At the GGA-PBEsol level, Ir₃O₈Ru (space group Cmmm) shows a unit cell volume (24 atoms) of 252.6 Å³ and a volume per atom of 10.53 Å³.

According to r2SCAN+rVV10, C6H8GdNO9S (space group P-1) has a volume of the unit cell (Z = 2) of 552.8 Å³.

According to r²SCAN, F₂Ni₂O₃Sr₂ (space group Fmmm) has a unit-cell volume of 477.0 Å³, a number of atoms in the cell of 36 and a volume per atom of 13.25 Å³.

At the r²SCAN level, NaRbS₂Zn (space group C2/c) shows a unit-cell volume (20 atoms) of 507.8 Å³.

According to HISS+SOC, AuHf₄N₂Zn (space group P-6m2) has a unit-cell volume of 125.3 Å³ and a number of atoms in the cell of 8.

At the GFN1-xTB (tight binding) level, Al5NPAs3 (space group Imm2) shows a unit cell volume (Z = 2) of 384.5 Å³.

At the HSE level, Rh7Li (space group Fm-3m) shows a unit cell volume (32 atoms) of 423.1 Å³ and a volume per atom of 13.22 Å³.

According to r2SCAN+U, BaFe₄O₇Tm (space group P2₁) has a unit-cell volume of 355.7 Å³ and a number of atoms in the cell of 26.

At the TPSS level, Au2Bi (space group Fd-3m) shows a volume of the unit cell of 513.9 Å³ and a number of formula units Z of 8.

According to r²SCAN, Pb₄S₃Sn₂Te₃ (space group P3m1) has a volume of the unit cell of 357.6 Å³ and a number of formula units Z of 1.

According to GGA-PBEsol, β-Si3N4 (space group P63/m) has a unit-cell volume (Z = 2) of 146.7 Å³ and a volume per atom of 10.48 Å³.

According to r2SCAN+rVV10, C₇H₁₃N₃O₃ (space group P2₁) has a unit-cell volume of 434.2 Å³, a number of formula units Z of 2 and a volume per atom of 8.350 Å³.

At the mBEEF level, AgPtW₆ (space group Pm-3) shows a volume of the unit cell (8 atoms) of 122.9 Å³.

According to HSE, Ti (space group Pm-3n) has a unit cell volume of 143.7 Å³ and a number of atoms in the cell of 8.

According to SevenNet-l3i5 (machine-learned potential), C₂NbSc (space group R-3m) has a volume of the unit cell (hexagonal axes) of 143.2 Å³, a number of atoms in the cell of 12 and a volume per atom of 11.93 Å³.

According to GGA-PBEsol, Al2Ga2N3As (space group P3m1) has a cell volume V of 106.8 Å³ and a number of formula units Z of 1.

According to r²SCAN, AsO₅Ta (space group Pnma) has a unit cell volume of 432.3 Å³ and a number of atoms in the cell of 28.

According to r2SCAN+D3(BJ), Lu4SiCCl4 (space group P2/m) has a unit cell volume (Z = 1) of 220.0 Å³.

At the HSE level, AsBeP (space group C2/c) shows a unit-cell volume (48 atoms) of 825.6 Å³.

According to r²SCAN, SeV₃ (space group I-42m) has a volume of the conventional unit cell (Z = 8) of 436.5 Å³.

At the rVV10 level, tetragonal zircon BiO₄V (space group I4₁/amd) shows a cell volume V (24 atoms) of 354.5 Å³.

At the r²SCAN level, B2 LuMg (space group Pm-3m) shows a unit-cell volume (2 atoms) of 51.21 Å³ and a volume per atom of 25.61 Å³.

According to GGA-PBEsol, Ba₂InMg₄Sn₃ (space group P-4m2) has a volume of the unit cell (10 atoms) of 283.1 Å³.

At the SevenNet-0 (machine-learned potential) level, CuOSbSe (space group R3m) shows a cell volume V (hexagonal axes, Z = 3) of 225.1 Å³.

According to r²SCAN, CaO (space group P63/mmc) has a unit cell volume (Z = 16) of 441.0 Å³.

According to r²SCAN, AgIn (space group P-3m1) has a cell volume (Z = 2) of 84.78 Å³.

According to SevenNet-0 (machine-learned potential), O₄TaW (space group I4₁md) (remark: doubtful: it relaxed to a cell whose proportions differ from the given one's by over 8%) has a unit cell volume of 303.2 Å³, a number of atoms in the cell of 24 and a volume per atom of 12.63 Å³.

According to SevenNet-l3i5 (machine-learned potential), Au₃BaIn₃ (space group Pmmn) has a cell volume V (14 atoms) of 352.8 Å³.

At the HSE level, CoIn₂ (space group Fddd) shows a unit cell volume of 859.8 Å³, a number of formula units Z of 16 and a volume per atom of 17.91 Å³.

At the PBE+D3(BJ) level, β-CdH₂O₂ shows a cell volume V (5 atoms) of 50.12 Å³ and a volume per atom of 10.02 Å³.

According to PET-MAD-S 1.6 (machine-learned potential), MgO₂Zn (space group Pmn2₁) has a unit cell volume of 94.43 Å³ and a number of formula units Z of 2.

According to r²SCAN, AlSc₅Zn₄ (space group P4/mmm) has a unit cell volume (10 atoms) of 186.3 Å³ and a volume per atom of 18.63 Å³.